DFT results

vdW-DF3-opt2 run on PbSc2HfO6 (space group R3) finished: unit cell volume (hexagonal axes) = 390.7 Å³, number of atoms in the cell = 30, volume per atom = 13.02 Å³
r2SCAN+U run on Ni2O5Sc2 (space group No. 2) finished: conventional cell volume = 363.6 Å³, number of formula units Z = 4, volume per atom = 10.10 Å³
r2SCAN run on LuCu2 (space group Imma) finished: volume of the unit cell (12 atoms) = 199.0 Å³
LDA run on In2MnSr (space group No. 139) (remark: not the ground state) finished: unit-cell volume (Z = 4) = 393.0 Å³
HSE06 run on AlGaIn2Te4 (space group No. 121) finished: cell volume V = 493.7 Å³, number of formula units Z = 2, volume per atom = 30.86 Å³
MACE-MPA-0 (machine-learned potential) run on Co2N2Sr (space group No. 140) finished: volume of the unit cell (20 atoms) = 307.2 Å³
r2SCAN run on CdHg4Se8Zn3 (space group No. 160) finished: unit cell volume (hexagonal axes) = 1286 Å³, number of atoms in the cell = 48
PET-OMat-S (machine-learned potential) run on BaCdO2 (space group No. 129) finished: cell volume V = 149.6 Å³, number of formula units Z = 2, volume per atom = 18.70 Å³
r2SCAN run on CsN4RbV2 (space group No. 216) finished: volume of the unit cell = 567.1 Å³, number of formula units Z = 4, volume per atom = 17.72 Å³
MACE-MPA-0 (machine-learned potential) run on CdHg3Te4 (space group P-43m) finished: cell volume V = 295.6 Å³, number of formula units Z = 1
PBE run on hexagonal BaZrSe3 (space group P63/mmc) finished: volume of the conventional unit cell = 289.7 Å³, number of atoms in the cell = 10, volume per atom = 28.97 Å³
HSE06 run on AgLi12O29Si6Ti5 (space group No. 99) finished: unit cell volume = 552.3 Å³, number of atoms in the cell = 53